DFT results

r2SCAN gives the magnesium cadmium sulfide Mg₂CdS₃ (Fdd2) a volume of 23.5 Å³ per atom. r²SCANh predicts that the barium tantalum oxide BaTa₂O₆ (P3̄1m) has a net moment of 0.00 μB per atom. PBEsol predicts that the Co-Cu-Al compound CoCuAl (I4mm) has a density of 7.174 g/cm³, a mean distance to the nearest neighbour of 2.430 Å, a lattice constant a of 2.836 Å, a lattice constant c of 8.605 Å and a mean distance from the Cu site to its 14 nearest neighbours of 2.639 Å. HSE06 gives Ruddlesden-Popper Sr₃Fe₂O₆ (remark: not the ground state) a largest spin moment on one atom of 3.984 μB. r²SCAN+rVV10 with HSE06 band edges predicts that V_Ba in barium magnesium phosphide BaMg₂P₂ (P3̄m1) (in the growth environment that most promotes this defect) has a formation energy with Fermi level at valence band top (charge -1) of 3.02 eV and a formation energy with Fermi level at valence band top (charge -2) of 3.62 eV. r2SCAN predicts that the Ti-Ta-Co compound Ti₂TaCo₃ (P4/mmm) has a log moment slope with log volume of 1.44 and a hydrostatic bulk modulus of 179 GPa. r2SCAN gives the Sr-Ca-Pd compound SrCa₅Pd₆ (Immm) a field gradient Vzz (Sr) of -0.41 ×10²¹ V/m², a field gradient's asymmetry (Sr) of 0.96, a quadrupole coupling size (Sr) of 3.03 MHz and a highest NQR line (Sr) of 0.465 MHz. r2SCAN predicts that the yttrium niobium nitride Y₃NbN₄ (Cmmm) has an energy of formation of -1.73 eV per atom. r2SCAN predicts that the Ba-Pt-Cu compound Ba₆PtCu (R3̄) has a magnetisation of 0.014 T and a spin polarisation at Fermi level of -8 %. r2SCAN gives the americium vanadium oxide Am₆VO₁₂ (R3̄) a states at the Fermi level of 0.49 per eV per atom. r²SCAN with spin–orbit coupling predicts that 3R-CaGe₂ (remark: The undoped crystal's own electrons and holes change the coefficient by 10 μV/K or more up to 10²⁰ per cm³ at 300 K, up to 10²⁰ at 600 K and up to 10²⁰ at 900 K, and the second set's often at heavier doping and lower temperature too. Those values, of which some even have their sign reversed, hang on the overlap, and on giving electrons and holes the same relaxation time. r2SCAN can close a real gap) has a undoped Seebeck coefficient (300 K) of -25 μV/K, a undoped Seebeck coefficient (600 K) of -41 μV/K and a undoped Seebeck coefficient (900 K) of -51 μV/K. r²SCAN with HSE06 band edges predicts that Zr on Er's site in K4Er3ScO8 (R-3m) (in the growth that favours it most) (remark: further charges may be stable) has a formation energy with Fermi level at valence band top (charge +1) of -3.95 eV and a formation energy with Fermi level at valence band top (charge 0) of 0.66 eV. r²SCAN+rVV10 gives the 121Sb Mössbauer spectrum of yttrium antimonide Y₃Sb (P4₂/n) an isomer shift against InSb (Sb) of 1.91 mm/s. r²SCAN with HSE06 band edges gives Mg_Y in yttrium aluminium monoclinic (Y₄Al₂O₉) (crystallographic site 4e, x/a = 0.34, y/b = 0.13, z/c = 0.94) (remark: further charges may be stable) a zero phonon line (electron capture at charge 0) of 4.51 eV, a relaxation energy (electron capture at charge 0) of 1.31 eV, a mean phonon energy (electron capture at charge 0) of 59 meV, a lower bound on the Huang Rhys factor (electron capture at charge 0) of 22.2, a classical barrier to nonradiative capture (electron capture at charge 0) of 1.95 eV and an emission peak if radiative (electron capture at charge 0) of 3.20 eV. r²SCAN+rVV10 gives the sodium barium cadmium arsenide NaBaCdAs₂ (C2/m) a nearest neighbours (As–As) of 2.51 Å, a nearest neighbours (Cd–As) of 2.73 Å, a nearest neighbours (Na–As) of 2.90 Å and a nearest neighbours (Ba–As) of 3.26 Å. r2SCAN predicts that the chromium sulfide Cr₂S₃ (P3̄1c) (T = 600 K) has a frequency below which heat is carried (50%) of 77 cm-1 and a frequency below which heat is carried (90%) of 145 cm-1. r²SCAN+U predicts that the thallium lead vanadium oxide Tl₂PbVO₄ (Pnma) has an energy of formation of -1.57 eV per atom. r2SCAN gives CaF2-type NiSi₂ an energy of the cheapest swap of two unlike atoms of 1.89 eV. r²SCAN+rVV10 predicts that the sodium lanthanum neptunium telluride Na₃La₂NpTe₆ (C2/m) has a volume of 33.7 Å³ per atom. r2SCAN gives the Lu-Y-Ag compound LuY₃Ag₂ (P4/mmm) a density of 6.898 g/cm³, a mean distance to the nearest neighbour of 3.201 Å, a lattice constant a of 3.599 Å, a lattice constant c of 12.22 Å and a mean distance from the Lu site to its 12 nearest neighbours of 3.554 Å. r²SCAN+U+rVV10 predicts that MnP₅O₁₅ (P2₁/m) has a site moments (Mn) of 2.53 μB. PBEsol predicts that neutral Ge_Rh (14-fold site) in magnesium rhodium germanide Mg₂Rh₃Ge₂ (R3̄m) (28-atom supercell, referenced to the pure elements) has a defect formation energy of 1.59 eV. r2SCAN gives BaSrMg4Ag6 (P6/mmm) (+4.5% biaxial strain in the (10-10) plane) (remark: doubtful) an energy relative to the unstrained cell of 25.42 meV/atom. r²SCAN+rVV10 shifted to the HSE06 gap predicts that C12H17NO3 (P-1) has an onset of direct absorption at 1 per μm of 6.68 eV, a computed onset above band gap of 0.57 eV, an onset of direct absorption at 10 per μm of 7.21 eV, a direct absorption at 589 nm of 0.00 per μm and an efficiency of an ideal solar cell 0.5 μm thick by direct absorption of 0.0 %.